Computed values

Compound & Symmetry & Case & Theory & Remark & Result \\
\hline
Mg1 N5 Zr4 & No. 87 & - & DFT (r2SCAN) & - & F$_{vib}$ including zero-point energy at 50 K 66 meV per atom; F$_{vib}$ including zero-point energy at 100 K 65 meV per atom; F$_{vib}$ including zero-point energy at 200 K 58 meV per atom; F$_{vib}$ including zero-point energy at 298 K 43 meV per atom; F$_{vib}$ including zero-point energy at 600 K -37 meV per atom; F$_{vib}$ including zero-point energy at 1000 K -200 meV per atom \\
Ni3Pt3Ga2 & Pmmm & - & DFT (r2SCAN) & - & ρλ along the worst axis 15.6 ×10⁻¹⁶ Ω m²; spin polarization P of the electric current 2 % \\
MoOsC & Pnnm & - & DFT (r2SCAN) & - & magnetic moment per atom 0.00 μB per atom \\
Ag8 Ca1 Zn2 & No. 12 & - & DFT (r2SCAN) & - & bare conduction-electron plasma energy E$_p$ 5.85 eV; minimum unscreened plasma energy over polarizations 5.20 eV; plasmonic figure of merit −ε′/ε″ at 633 nm 1.2; absorptance averaged over the solar spectrum in the opaque limit 22 %; visible light transmittance of a 10 nm film 28 %; bandwidth of hyperbolic dispersion 0.00 eV \\
BaSbBr & P21/m & - & r2SCAN+rVV10 & - & plasmonic figure of merit −ε′/ε″ at 633 nm 0.09; absorptance averaged over the solar spectrum in the opaque limit 61 %; visible light transmittance of a 10 nm film 49 %; bandwidth of hyperbolic dispersion 0.00 eV; average interband ε₂ between 800 and 2500 nm 12 \\
Ba1 Pt1 Sn3 & No. 107 & As dopant on a Sn site (AsSn) (8-fold site), on 1 of 15 sublattice sites & hybrid DFT (HSE06) & - & density of states within about 0.4 eV of the Fermi energy 0.295 states/eV per atom \\
As1 Cl4 P3 Sr8 & No. 166 & - & r2SCAN+rVV10 & - & electron effective mass for density of states calculations 1.1 mₑ; N$_C$ (300 K) 2.9e+19 cm^-3; energy distance from the lowest conduction band to the next 0.00 eV; hole effective mass 2.9 mₑ; valence band DOS mass 4.6 mₑ; effective density of states at the valence band edge at 300 K 2.5e+20 cm^-3 \\
monoclinic zirconium dioxide & No. 14 & N dopant on an O site paired with an Y dopant on a Zr site (NO–YZr) & PBE0 & N_O–Y_Zr(+6) has rearranged away from the named sites; the host may rearrange around N_O–Y_Zr(+6); N_O–Y_Zr(+6) may not be converged & transition level (6+/4+) above E$_v$ 0.74 eV \\
C2 Ta1 Ti1 & No. 166 & (10-14) face & DFT (r2SCAN) & - & E$_{vac}$ − E$_F$ 3.75 eV \\
Bi12 Cu1 In3 O28 & No. 5 & (201) face & DFT (r2SCAN) & - & surface energy γ 0.58 J m-2 \\
N1 Nb1 Zn1 & No. 8 & - & DFT (r2SCAN) & - & density ρ 7.78 g/cm³; E$_{compound}$ − E$_{competing}$ phases 61 meV per atom; energy of cohesion 5.06 eV/atom; N(E$_F$) 0.12 per eV per atom \\
NbS2Br2 & C2/m & interstitial H & r2SCAN+rVV10, against HSE06's band edges & - & depth of the defect's deepest level from the nearer band edge 1.07 eV; donor transition level below the conduction band minimum 1.69 eV; acceptor energy level E$_A$ measured from the top of the valence band 1.07 eV; formation energy of interstitial H⁺ with the Fermi level at the valence band maximum 1.16 eV \\
C1 Ga2 La1 Ru2 & No. 123 & 99Ru Mössbauer spectrum & DFT (r2SCAN) & - & Ru Mössbauer isomer shift with respect to ruthenium metal -0.39 mm/s; Ru quadrupole coupling constant 0.32 mm/s; EFG V$_{zz}$ (Ru) 4.16 ×10²¹ V/m²; EFG asymmetry (Ru) 0.04 \\
yttrium nickelate & No. 185 & - & r2SCAN+U & - & Y 4d orbital occupancy per atom 1.2; Y 4d-band center vs. E$_F$ (occupied states) -3.02 eV; Ni 3d orbital occupancy per atom 8.0; Ni 3d-band center vs. E$_F$ (occupied states) -3.70 eV; O 2p orbital occupancy per atom 5.0; O 2p-band center vs. E$_F$ (occupied states) -2.54 eV \\
ZnF2 & Pbcn & - & DFT (r2SCAN) & - & electron Fröhlich parameter α$_e$ 3.17; electron polaron binding energy E$_p$ 166 meV; polaron mass for electrons 0.87 mₑ; Fröhlich coupling constant α for holes 12.2; mean longitudinal optical phonon energy 50 meV \\
Ga2 Ge1 Mg1 N4 & No. 36 & - & DFT (r2SCAN) & - & enthalpy of formation -0.69 eV/atom \\
Ge2 Rh1 Sc2 & No. 127 & - & DFT (r2SCAN) & - & C$_{abs}$/V of a small sphere in water (400–700 nm) 12 μm²/μm³; C$_{abs}$/V of a small sphere in water (700–1350 nm) 5.6 μm²/μm³ \\
Al5C3N & P63/mmc & C on N's site & r2SCAN with HSE06 band edges & further charges may be stable & number of singly occupied orbitals in the 0 charge state 1; number of singly occupied orbitals in the -1 charge state 0.00 \\
Si1 Te3 Y1 & No. 162 & at T = 600 K & r2SCAN+rVV10 & - & phonon thermal conductivity in the a direction inside one 100 nm grain 1.6 W/mK; lattice thermal conductivity along the b axis within a single 100 nm grain 1.6 W/mK; lattice thermal conductivity along the c axis within a single 100 nm grain 0.39 W/mK \\
Ba2 O7 Ta2 & No. 63 & - & DFT (r2SCAN) & - & average Bader volume per Ba atom 22.4 Å^3; average Bader volume per Ta atom 9.4 Å^3; average Bader volume per O atom 14.2 Å^3 \\
Se1 Sn3 Sr1 Te3 & No. 38 & - & LAK & doubtful: it includes the strain energy of another functional's geometry & enthalpy of formation -0.60 eV/atom \\
Nb5 Ru1 & No. 123 & +2% biaxial strain parallel to (001) & DFT (PBEsol) & - & density of states within about 0.2 eV of the Fermi energy 0.754 states/eV per atom; E(ε) − E(0) 13.49 meV per atom; average in-plane normal stress (+ tensile, − compressive) 6.853 GPa \\
Ag7 Hg1 O24 Ta7 Zr1 & No. 146 & - & r2SCANh, of the electrons alone, at long wavelengths & - & optical index n 2.314; birefringence δ 0.035 \\
C2H6Mg & P21/c & on the lattice of C2H6Zn & DD-RSH-CAM & - & calculated E$_g$ 5.21 eV \\
C$_5$H$_5$Br$_2$N & No. 29 & pressure: 3 GPa & HSE06+D3(BJ) & - & calculated E$_g$ 3.35 eV \\
AgMnIrO6 & P-31c & - & DFT (r2SCAN) & - & magnetic moment per atom 0.11 μB per atom \\
SrLaMnN4 & P21/m & - & DFT (r2SCAN) & - & C$_{46}$ -8.8 GPa \\
Ag(111) on LaOBr(001) (matlockite structure) & - & - & r2SCAN+rVV10 & - & equilibrium interface separation d$_{eq}$ 3.06 Å \\
scheelite-type lanthanum arsenate & - & As interstitial (As$_{\mathrm{i}}$), at the defect's most favorable μ limit & r2SCAN with HSE06 band edges & - & energy of defect formation with the Fermi level at the gap centre 4.43 eV \\
Na3Ba2B6O12F & P63/m & - & DFT (r2SCAN) & - & one-dimensional r.m.s. amplitude of vibration of sodium atoms at 298 K 0.124 Å; one-dimensional r.m.s. amplitude of vibration of barium atoms at 298 K 0.103 Å; one-dimensional r.m.s. amplitude of vibration of boron atoms at 298 K 0.100 Å; one-dimensional r.m.s. amplitude of vibration of oxygen atoms at 298 K 0.119 Å; one-dimensional r.m.s. amplitude of vibration of fluorine atoms at 298 K 0.119 Å \\
cubic RbCl(110)/hexagonal BaAgSb(10-12) junction, lattice match 2 & - & - & r2SCAN+rVV10 & - & ideal work of separation (W$_{sep}$) 0.626 J m-2; minimum distance across the interface d$_{min}$ 3.09 Å; interfacial dipole shift -1.05 eV \\
antiperovskite Ca$_3$SnO & No. 221 & - & r2SCAN with spin–orbit coupling & The undoped crystal's own electrons and holes change the coefficient by 10 μV/K or more up to 10¹⁸ per cm³ at 300 K, up to 10¹⁹ at 600 K and up to 10¹⁹ at 900 K, and the second set's often at heavier doping and lower temperature too. Those values hang on the gap, and on giving electrons and holes the same relaxation time. r2SCAN usually makes a gap too narrow. HSE06 gives these bands a gap of 0.23 eV & Seebeck coefficient α at 300 K without doping -26 uV/K; Seebeck coefficient α at 600 K without doping -12 uV/K; Seebeck coefficient α at 900 K without doping 2 uV/K \\